First-principles data

| Formula | Symmetry | Method | Remark | Result |
|---|---|---|---|---|
| MgFeO2 | P4/mmm | r2SCAN+rVV10 | doubtful: the run may have ended in a false, metastable or unconverged electronic or spin state; another spin order may be lower | total magnetic moment 4.0 μB per formula unit |
| orthorhombic Co3TeCl4 | #24 | r2SCAN+U | - | total magnetic moment per formula unit 0.00 μB |
| Cu2CoSnS4 | I-42m | PBEsol | in its own antiferromagnetic order | net magnetic moment 0.00 μB per formula unit |
| Zr2V3Ge4 | P21/c | r2SCAN | - | total spin moment 0.51 μB/formula unit |